We ran HSE on SnZn2S4 (I-4) and found that its unit cell volume (Z = 2) is 318.5 Å³ and its volume per atom is 22.75 Å³.
When ZnAg2Mg (P4/mmm) is calculated with r²SCAN, the cell volume is 66.65 Å³ and the number of formula units Z is 1.
When Al2TeO6 (P-31m) is calculated with r²SCAN, the unit-cell volume (Z = 1) is 83.34 Å³ and the volume per atom is 9.260 Å³.
When Mn4Li5O10 (P1) is calculated with r2SCAN+U, the unit-cell volume (19 atoms) is 166.6 Å³.
When CaMg2RuH8 (P-3m1) is calculated with r²SCAN, the conventional cell volume (Z = 1) is 114.1 Å³.
When Tl3At2Br (Immm) is calculated with r2SCAN+rVV10, the unit cell volume (12 atoms) is 494.6 Å³ and the volume per atom is 41.22 Å³.
When AlB2-type VB2 (P6/mmm) is calculated with r²SCAN, the conventional cell volume is 23.34 Å³ and the number of formula units Z is 1.
We ran PBEsol+D3(BJ) on GaIn2P2Sb (P3m1) and found that its unit cell volume is 153.9 Å³ and its number of atoms in the cell is 6.
When Al2ReO3C3N3 (R3) is calculated with r²SCAN, the cell volume (hexagonal axes) is 429.5 Å³, the number of formula units Z is 3 and the volume per atom is 11.93 Å³.
When LaAg2IrO6 (P21/c) is calculated with r²SCAN, the unit-cell volume (20 atoms) is 269.6 Å³ and the volume per atom is 13.48 Å³.
When GaInO3 (R3c) is calculated with MACE-MPA-0 (machine-learned potential), the volume of the conventional unit cell (hexagonal axes) is 342.9 Å³ and the number of formula units Z is 6.
When Hg3Sb2Br2 (P-1) is calculated with HSE06+D3(BJ), the cell volume (Z = 1) is 226.6 Å³.